Simulation summary

crystal; space group; method; per-atom electron population of the occupied K(3p) states; potassium 3p band centre (filled states only, valence band top at zero) [eV]; per-atom electron population of the occupied Gd(5d) states; gadolinium 5d band centre (filled states only, valence band top at zero) [eV]; per-atom electron population of the occupied Gd(4f) states; gadolinium 4f band centre (filled states only, valence band top at zero) [eV]
K3Gd(C2O4)3·3H2O; P-1; r2SCAN+rVV10; 6.0; -11.11; 1.2; -3.98; 7.0; -2.40